Q: What does r²SCAN+U+rVV10 give for Cr1 F4 H4 N1 (P4₂/mbc, No. 135)?
A: The energy above hull (E_hull) is 0.0 meV atom⁻¹ and the crystal density is 2.81 g/cc.

Task: estimate the r2SCAN result for YCuGeSe3 (Cmcm).
Answer: energy above hull (E_hull) 146 meV atom⁻¹, E_coh per atom 4.17 eV atom⁻¹ and crystal density 5.43 g/cc